Computed values

| crystal | space group | functional | result |
|---|---|---|---|
| Ta₂Ru₂VN₅ | P6̄m2 | r²SCAN | conventional cell volume 102.0 Å³; number of atoms in the cell 10; volume per atom 10.20 Å³ |
| TaCu | R-3m | GGA-PBEsol | unit cell volume (hexagonal axes, 6 atoms) 90.36 Å³ |
| Sr3RhCu3 | C2/m | r²SCAN | volume of the unit cell (28 atoms) 700.6 Å³; volume per atom 25.02 Å³ |
| KBaBiI6 | P312 | r2SCAN+SOC | volume of the unit cell 462.5 Å³; number of atoms in the cell 9 |
| TiPSe | Immm | PET-OMAD-S (machine-learned potential) | unit cell volume 192.9 Å³; number of atoms in the cell 12 |
| MgFeIr2 | Fm-3m | rVV10 | volume of the conventional unit cell 231.7 Å³; number of formula units Z 4 |
| Al2PAs | C2 | PET-MAD-S 1.6 (machine-learned potential) | volume of the unit cell (24 atoms) 520.7 Å³; volume per atom 21.70 Å³ |
| Ti₂CoPd | P4/mmm | MACE-MPA-0 (machine-learned potential) | conventional cell volume (4 atoms) 57.45 Å³ |